Simulation summary

Ag2CuHgF6 (P21/c, No. 14) by r2SCAN+U -> electric field gradient Vzz at Ag -4.66 ×10²¹ V/m², silver electric field gradient (EFG) asymmetry parameter 0.54, electric field gradient Vzz at Cu -23.3 ×10²¹ V/m², copper electric field gradient (EFG) asymmetry parameter 0.08, magnitude of the Cu quadrupole coupling constant 124 MHz, highest pure quadrupole resonance frequency of copper 62.1 MHz
SrDy3Si4 (P21/m, No. 11) by r2SCAN+rVV10 -> mean energy for a set of vacant lattice sites 1.85 eV
RbSr2IO6 (R-3, No. 148) by r2SCAN -> energy separation ΔE to the next valence band 0.06 eV
SrEr2Te4 (P2/m) by r2SCAN+rVV10 -> heat of formation -1.7 eV/atom
C13H17BrO3 (P21, No. 4) by r2SCAN+rVV10 -> C 2p PDOS per atom integrated over occupied states 2.8, mean energy of the filled carbon 2p states measured from the valence band edge -5.00 eV, H 1s PDOS per atom integrated over occupied states 0.6, mean energy of the filled hydrogen 1s states measured from the valence band edge -5.62 eV, O 2p PDOS per atom integrated over occupied states 4.7, mean energy of the filled oxygen 2p states measured from the valence band edge -4.39 eV
Ni5PtAl2 (Pbam, No. 55) by r2SCAN -> unscreened plasma frequency 3.90 eV, RMS Fermi velocity 3.82 ×10⁵ m/s, ρλ 13.9 ×10⁻¹⁶ Ω m², ħω_p,min 3.79 eV, largest intraband plasma frequency 4.01 eV, resistivity–mean free path product along the best axis 13.0 ×10⁻¹⁶ Ω m²
SrMnGe (P4/nmm) by PBEsol (remark: doubtful: the run may have ended in a false, metastable or unconverged electronic or spin state) -> total magnetic moment per atom 0.7 μ_B/atom
Ca3CuRhO6 (C2/c, No. 15), Cu 2p3/2 core level by HSE06 -> binding energy relative to the valence band maximum 929.61 eV
C5H8LiNO4 (P1, No. 1) by r2SCAN and r2SCAN+rVV10 (remark: signs depend on the cell's orientation) -> r22 (ionic) 1.39 pm/V, r32 (ionic) -1.17 pm/V, r31 (ionic) -1.08 pm/V, r63 (ionic) 0.74 pm/V, r11 (ionic) 0.74 pm/V, r21 (ionic) 0.39 pm/V
CoAg (P-3m1, No. 164), (10-10) face, slab thickness = 4.7 Å by HSE06 (remark: doubtful: it includes the strain energy of another functional's geometry) -> surface energy per unit area 1.0 J m⁻²
Ba4B2ON4 (Cmce, No. 64), electrons by r2SCAN with spin–orbit coupling -> (S²σ/τ)_max at T = 300 K 14 ×10¹⁰ W/(m K² s), (S²σ/τ)_max at T = 600 K 23 ×10¹⁰ W/(m K² s), (S²σ/τ)_max at T = 900 K 31 ×10¹⁰ W/(m K² s)
ordered Sr0.75Ca0.25S (P4/mmm, No. 123) by r2SCAN+rVV10 -> G 37.5 GPa, Young's modulus 92.1 GPa, Poisson's coefficient ν 0.23, calculated density 3.42 g/cc, inverse volume compressibility 56.1 GPa, universal anisotropy 0.52
La3Pd4Zn7 (C2/m, No. 12) by r2SCAN -> G 22 GPa, Young's modulus 62 GPa
inverse weberite MnVF5·2H2O by r2SCAN+U -> mean atomic volume 11 Å3/atom
Cs2Pt (P63/mmc), electrons by r2SCAN with spin–orbit coupling -> Seebeck coefficient α for a doping density of 1e+18/cm³ at 600 K -734 μV/K, Seebeck coefficient α for a doping density of 1e+19/cm³ at 600 K -536 μV/K, Seebeck coefficient α for a doping density of 1e+20/cm³ at 600 K -338 μV/K, Seebeck coefficient α for a doping density of 1e+21/cm³ at 600 K -144 μV/K
Cu2SiS3 (Imm2), electrons by r2SCAN with spin–orbit coupling (remark: The undoped crystal's own electrons and holes change the coefficient by 10 μV/K or more up to 10¹⁹ per cm³ at 600 K and up to 10²⁰ at 900 K, and the second set's often at heavier doping and lower temperature too. Those values hang on the gap, and on giving electrons and holes the same relaxation time. r2SCAN usually makes a gap too narrow. HSE06 gives these bands a gap of 1.14 eV) -> highest power factor normalised by the relaxation time at 600 K with a Seebeck coefficient of magnitude no less than 100 microvolts per K 31 ×10¹⁰ W/(m K² s)